Computed values

HSE06 with spin–orbit coupling predicts that positive charge carriers (holes) in Pb₂TiO₄ (Pnma) has a Seebeck coefficient at 600 K (doping 1e+18 per cm³) of 697 μV/K, a Seebeck coefficient at 600 K (doping 1e+19 per cm³) of 499 μV/K, a Seebeck coefficient at 600 K (doping 1e+20 per cm³) of 303 μV/K and a Seebeck coefficient at 600 K (doping 1e+21 per cm³) of 124 μV/K. r2SCAN with spin–orbit coupling gives positive charge carriers (holes) in KHgSb (P6₃/mmc) (remark: The undoped crystal's own electrons and holes change the coefficient by 10 μV/K or more up to 10¹⁸ per cm³ at 300 K, up to 10²⁰ at 600 K and up to 10²⁰ at 900 K, and the second set's often at heavier doping and lower temperature too. Those values, of which some even have their sign reversed, hang on the gap, and on giving electrons and holes the same relaxation time. r2SCAN usually makes a gap too narrow. HSE06 gives these bands a gap of 0.29 eV) a Seebeck coefficient at 600 K (doping 1e+18 per cm³) of -103 μV/K, a Seebeck coefficient at 600 K (doping 1e+19 per cm³) of 31 μV/K, a Seebeck coefficient at 600 K (doping 1e+20 per cm³) of 191 μV/K and a Seebeck coefficient at 600 K (doping 1e+21 per cm³) of 61 μV/K. r2SCAN with spin–orbit coupling gives positive charge carriers (holes) in La₃Cu₃Sb₄ (I4̄3d) (remark: The undoped crystal's own electrons and holes change the coefficient by 10 μV/K or more up to 10¹⁹ per cm³ at 600 K and up to 10²⁰ at 900 K, and the second set's often at heavier doping and lower temperature too. Those values, of which some even have their sign reversed, hang on the gap, and on giving electrons and holes the same relaxation time. r2SCAN usually makes a gap too narrow. HSE06 gives these bands a gap of 0.40 eV) a Seebeck coefficient at 600 K (doping 1e+18 per cm³) of -91 μV/K, a Seebeck coefficient at 600 K (doping 1e+19 per cm³) of 269 μV/K, a Seebeck coefficient at 600 K (doping 1e+20 per cm³) of 243 μV/K and a Seebeck coefficient at 600 K (doping 1e+21 per cm³) of 86 μV/K. r2SCAN with spin–orbit coupling gives electrons in RbSr4(BO3)3 (Ama2) a Seebeck coefficient at 600 K (doping 1e+18 per cm³) of -490 μV/K, a Seebeck coefficient at 600 K (doping 1e+19 per cm³) of -295 μV/K and a Seebeck coefficient at 600 K (doping 1e+20 per cm³) of -123 μV/K. r2SCAN with spin–orbit coupling predicts that holes in Ba2Ca3Bi4 (P21/c) (remark: The undoped crystal's own electrons and holes change the coefficient by 10 μV/K or more up to 10¹⁸ per cm³ at 300 K, up to 10¹⁹ at 600 K and up to 10²⁰ at 900 K, and the second set's often at heavier doping and lower temperature too. Those values hang on the gap, and on giving electrons and holes the same relaxation time. r2SCAN usually makes a gap too narrow. HSE06 gives these bands a gap of 0.31 eV) has a Seebeck coefficient at 600 K (doping 1e+18 per cm³) of 162 μV/K, a Seebeck coefficient at 600 K (doping 1e+19 per cm³) of 202 μV/K, a Seebeck coefficient at 600 K (doping 1e+20 per cm³) of 171 μV/K and a Seebeck coefficient at 600 K (doping 1e+21 per cm³) of 28 μV/K. r2SCAN with spin–orbit coupling gives positive charge carriers (holes) in Zr₃GeO₈ (I4̄2m) a Seebeck coefficient at 600 K (doping 1e+18 per cm³) of 815 μV/K, a Seebeck coefficient at 600 K (doping 1e+19 per cm³) of 616 μV/K, a Seebeck coefficient at 600 K (doping 1e+20 per cm³) of 419 μV/K and a Seebeck coefficient at 600 K (doping 1e+21 per cm³) of 230 μV/K. HSE06 with spin–orbit coupling predicts that electrons in AgCuIn2Te4 (I-4) has a Seebeck coefficient at 600 K (doping 1e+18 per cm³) of -272 μV/K, a Seebeck coefficient at 600 K (doping 1e+19 per cm³) of -116 μV/K and a Seebeck coefficient at 600 K (doping 1e+20 per cm³) of -78 μV/K. HSE06 with spin–orbit coupling predicts that electron transport in BaGa₂O₄ (Ama2) has a Seebeck coefficient at 600 K (doping 1e+18 per cm³) of -462 μV/K, a Seebeck coefficient at 600 K (doping 1e+19 per cm³) of -268 μV/K and a Seebeck coefficient at 600 K (doping 1e+20 per cm³) of -102 μV/K. r2SCAN with spin–orbit coupling predicts that positive charge carriers (holes) in SrGeO₃ (C2/c) has a Seebeck coefficient at 600 K (doping 1e+18 per cm³) of 777 μV/K, a Seebeck coefficient at 600 K (doping 1e+19 per cm³) of 578 μV/K, a Seebeck coefficient at 600 K (doping 1e+20 per cm³) of 380 μV/K and a Seebeck coefficient at 600 K (doping 1e+21 per cm³) of 184 μV/K. r2SCAN with spin–orbit coupling predicts that positive charge carriers (holes) in NaTbO₂ (I4₁/amd) has a Seebeck coefficient at 600 K (doping 1e+18 per cm³) of 800 μV/K, a Seebeck coefficient at 600 K (doping 1e+19 per cm³) of 601 μV/K, a Seebeck coefficient at 600 K (doping 1e+20 per cm³) of 403 μV/K and a Seebeck coefficient at 600 K (doping 1e+21 per cm³) of 206 μV/K. r2SCAN with spin–orbit coupling predicts that electron transport in YCuPb (P6₃mc) (remark: The undoped crystal's own electrons and holes change the coefficient by 10 μV/K or more up to 10²¹ per cm³ at 300 K, up to 10²¹ at 600 K and up to 10²¹ at 900 K, and the second set's often at heavier doping and lower temperature too. Those values hang on the overlap, and on giving electrons and holes the same relaxation time. r2SCAN can close a real gap. HSE06 gives these bands no gap) has a Seebeck coefficient at 600 K (doping 1e+18 per cm³) of -29 μV/K, a Seebeck coefficient at 600 K (doping 1e+19 per cm³) of -29 μV/K, a Seebeck coefficient at 600 K (doping 1e+20 per cm³) of -30 μV/K and a Seebeck coefficient at 600 K (doping 1e+21 per cm³) of -32 μV/K. r2SCAN with spin–orbit coupling gives electron transport in PtAs₂ (Pa3̄) (remark: The undoped crystal's own electrons and holes change the coefficient by 10 μV/K or more up to 10¹⁸ per cm³ at 600 K and up to 10¹⁹ at 900 K, and the second set's often at heavier doping and lower temperature too. Those values hang on the gap, and on giving electrons and holes the same relaxation time. r2SCAN usually makes a gap too narrow. HSE06 gives these bands a gap of 0.64 eV) a Seebeck coefficient at 600 K (doping 1e+18 per cm³) of -178 μV/K, a Seebeck coefficient at 600 K (doping 1e+19 per cm³) of -265 μV/K, a Seebeck coefficient at 600 K (doping 1e+20 per cm³) of -125 μV/K and a Seebeck coefficient at 600 K (doping 1e+21 per cm³) of -73 μV/K. r2SCAN with spin–orbit coupling predicts that electron transport in Ca₃Ga₂P₄ (C2/c) has a Seebeck coefficient at 600 K (doping 1e+18 per cm³) of -711 μV/K, a Seebeck coefficient at 600 K (doping 1e+19 per cm³) of -514 μV/K, a Seebeck coefficient at 600 K (doping 1e+20 per cm³) of -322 μV/K and a Seebeck coefficient at 600 K (doping 1e+21 per cm³) of -150 μV/K. HSE06 with spin–orbit coupling gives electron transport in SrBiO₂Cl (Cmcm) a Seebeck coefficient at 600 K (doping 1e+18 per cm³) of -690 μV/K, a Seebeck coefficient at 600 K (doping 1e+19 per cm³) of -492 μV/K, a Seebeck coefficient at 600 K (doping 1e+20 per cm³) of -296 μV/K and a Seebeck coefficient at 600 K (doping 1e+21 per cm³) of -109 μV/K. HSE06 with spin–orbit coupling gives electrons in monoclinic Ga2S3 (Cc) a Seebeck coefficient at 600 K (doping 1e+19 per cm³) of -232 μV/K and a Seebeck coefficient at 600 K (doping 1e+20 per cm³) of -88 μV/K. r2SCAN with spin–orbit coupling predicts that electron transport in C₄H₈Cl₂GeO₂ (C2/c) has a Seebeck coefficient at 600 K (doping 1e+18 per cm³) of -707 μV/K, a Seebeck coefficient at 600 K (doping 1e+19 per cm³) of -508 μV/K, a Seebeck coefficient at 600 K (doping 1e+20 per cm³) of -312 μV/K and a Seebeck coefficient at 600 K (doping 1e+21 per cm³) of -126 μV/K. r2SCAN with spin–orbit coupling gives positive charge carriers (holes) in Ga₂SiTe (I4̄2d) (remark: The undoped crystal's own electrons and holes change the coefficient by 10 μV/K or more up to 10¹⁸ per cm³ at 900 K, and the second set's often at heavier doping and lower temperature too. Those values hang on the gap, and on giving electrons and holes the same relaxation time. r2SCAN usually makes a gap too narrow. HSE06 gives these bands a gap of 1.28 eV) a Seebeck coefficient at 600 K (doping 1e+18 per cm³) of 528 μV/K, a Seebeck coefficient at 600 K (doping 1e+19 per cm³) of 335 μV/K, a Seebeck coefficient at 600 K (doping 1e+20 per cm³) of 169 μV/K and a Seebeck coefficient at 600 K (doping 1e+21 per cm³) of 70 μV/K. HSE06 with spin–orbit coupling gives electron transport in KBrF₄ (I4/mcm) a Seebeck coefficient at 600 K (doping 1e+18 per cm³) of -626 μV/K, a Seebeck coefficient at 600 K (doping 1e+19 per cm³) of -428 μV/K, a Seebeck coefficient at 600 K (doping 1e+20 per cm³) of -237 μV/K and a Seebeck coefficient at 600 K (doping 1e+21 per cm³) of -86 μV/K. HSE06 with spin–orbit coupling gives electron transport in MgSiP₂ (Pna2₁) a Seebeck coefficient at 600 K (doping 1e+18 per cm³) of -690 μV/K, a Seebeck coefficient at 600 K (doping 1e+19 per cm³) of -492 μV/K, a Seebeck coefficient at 600 K (doping 1e+20 per cm³) of -297 μV/K and a Seebeck coefficient at 600 K (doping 1e+21 per cm³) of -117 μV/K. HSE06 with spin–orbit coupling gives positive charge carriers (holes) in SnO (Cmce) a Seebeck coefficient at 600 K (doping 1e+18 per cm³) of 684 μV/K, a Seebeck coefficient at 600 K (doping 1e+19 per cm³) of 486 μV/K, a Seebeck coefficient at 600 K (doping 1e+20 per cm³) of 292 μV/K and a Seebeck coefficient at 600 K (doping 1e+21 per cm³) of 126 μV/K. r2SCAN with spin–orbit coupling gives holes in TlPt2S3 (P-3m1) (remark: The undoped crystal's own electrons and holes change the coefficient by 10 μV/K or more up to 10¹⁹ per cm³ at 900 K, and the second set's often at heavier doping and lower temperature too. Those values hang on the gap, and on giving electrons and holes the same relaxation time. r2SCAN usually makes a gap too narrow. HSE06 gives these bands a gap of 1.51 eV) a Seebeck coefficient at 600 K (doping 1e+18 per cm³) of 693 μV/K, a Seebeck coefficient at 600 K (doping 1e+19 per cm³) of 495 μV/K, a Seebeck coefficient at 600 K (doping 1e+20 per cm³) of 302 μV/K and a Seebeck coefficient at 600 K (doping 1e+21 per cm³) of 128 μV/K. r2SCAN with spin–orbit coupling predicts that electron transport in Rb₄Mg₃H₁₀ (Cmce) has a Seebeck coefficient at 600 K (doping 1e+18 per cm³) of -590 μV/K, a Seebeck coefficient at 600 K (doping 1e+19 per cm³) of -393 μV/K, a Seebeck coefficient at 600 K (doping 1e+20 per cm³) of -210 μV/K and a Seebeck coefficient at 600 K (doping 1e+21 per cm³) of -72 μV/K. HSE06 with spin–orbit coupling gives electron transport in BaBi₂O₅ (Cmcm) a Seebeck coefficient at 600 K (doping 1e+18 per cm³) of -9 μV/K, a Seebeck coefficient at 600 K (doping 1e+19 per cm³) of -21 μV/K, a Seebeck coefficient at 600 K (doping 1e+20 per cm³) of -87 μV/K and a Seebeck coefficient at 600 K (doping 1e+21 per cm³) of -34 μV/K. r2SCAN with spin–orbit coupling gives positive charge carriers (holes) in Ba₂SrSeO₆ (Fm3̄m) a Seebeck coefficient at 600 K (doping 1e+18 per cm³) of 838 μV/K, a Seebeck coefficient at 600 K (doping 1e+19 per cm³) of 640 μV/K, a Seebeck coefficient at 600 K (doping 1e+20 per cm³) of 442 μV/K and a Seebeck coefficient at 600 K (doping 1e+21 per cm³) of 244 μV/K. r2SCAN with spin–orbit coupling gives positive charge carriers (holes) in NaInW₂O₈ (P2/c) a Seebeck coefficient at 600 K (doping 1e+18 per cm³) of 789 μV/K, a Seebeck coefficient at 600 K (doping 1e+19 per cm³) of 591 μV/K, a Seebeck coefficient at 600 K (doping 1e+20 per cm³) of 393 μV/K and a Seebeck coefficient at 600 K (doping 1e+21 per cm³) of 197 μV/K. r2SCAN with spin–orbit coupling gives electrons in Ag(C4H4N2)(NO2) (C2/c) a Seebeck coefficient at 600 K (doping 1e+18 per cm³) of -659 μV/K, a Seebeck coefficient at 600 K (doping 1e+19 per cm³) of -462 μV/K, a Seebeck coefficient at 600 K (doping 1e+20 per cm³) of -271 μV/K and a Seebeck coefficient at 600 K (doping 1e+21 per cm³) of -120 μV/K. r2SCAN with spin–orbit coupling predicts that electron transport in AgZn₃InS₅ (P1) has a Seebeck coefficient at 600 K (doping 1e+18 per cm³) of -374 μV/K, a Seebeck coefficient at 600 K (doping 1e+19 per cm³) of -188 μV/K and a Seebeck coefficient at 600 K (doping 1e+20 per cm³) of -61 μV/K. HSE06 with spin–orbit coupling gives electron transport in InAl₂As₃ (Cc) a Seebeck coefficient at 600 K (doping 1e+18 per cm³) of -536 μV/K, a Seebeck coefficient at 600 K (doping 1e+19 per cm³) of -344 μV/K, a Seebeck coefficient at 600 K (doping 1e+20 per cm³) of -176 μV/K and a Seebeck coefficient at 600 K (doping 1e+21 per cm³) of -78 μV/K. r2SCAN with spin–orbit coupling predicts that electrons in AuBr (P42/ncm) has a Seebeck coefficient at 600 K (doping 1e+18 per cm³) of -601 μV/K, a Seebeck coefficient at 600 K (doping 1e+19 per cm³) of -406 μV/K, a Seebeck coefficient at 600 K (doping 1e+20 per cm³) of -239 μV/K and a Seebeck coefficient at 600 K (doping 1e+21 per cm³) of -126 μV/K. HSE06 with spin–orbit coupling predicts that positive charge carriers (holes) in CaC₂ (I4/mmm) has a Seebeck coefficient at 600 K (doping 1e+18 per cm³) of 721 μV/K, a Seebeck coefficient at 600 K (doping 1e+19 per cm³) of 523 μV/K, a Seebeck coefficient at 600 K (doping 1e+20 per cm³) of 325 μV/K and a Seebeck coefficient at 600 K (doping 1e+21 per cm³) of 140 μV/K. r2SCAN with spin–orbit coupling gives holes in Mg2TiSnO6 (R3) a Seebeck coefficient at 600 K (doping 1e+18 per cm³) of 879 μV/K, a Seebeck coefficient at 600 K (doping 1e+19 per cm³) of 680 μV/K, a Seebeck coefficient at 600 K (doping 1e+20 per cm³) of 482 μV/K and a Seebeck coefficient at 600 K (doping 1e+21 per cm³) of 284 μV/K. HSE06 with spin–orbit coupling gives positive charge carriers (holes) in CaZr(BO₃)₂ (R3̄) a Seebeck coefficient at 600 K (doping 1e+18 per cm³) of 796 μV/K, a Seebeck coefficient at 600 K (doping 1e+19 per cm³) of 598 μV/K, a Seebeck coefficient at 600 K (doping 1e+20 per cm³) of 400 μV/K and a Seebeck coefficient at 600 K (doping 1e+21 per cm³) of 207 μV/K.